DFT results

CrVO4-type InPO4 in Cmcm | HSEsol | calculated direct gap E_g^dir 4.89 eV | density ρ 4.87 g/cc | E_hull (compound itself excluded from the hull) -55 meV atom⁻¹; vs experiment: density = 4.9 g/cm³ (orthorhombic, 298 K)
Al2 As2 Ca1 in No. 166 | r²SCAN-L | m_h* (harmonic average over directions) 0.204 mₑ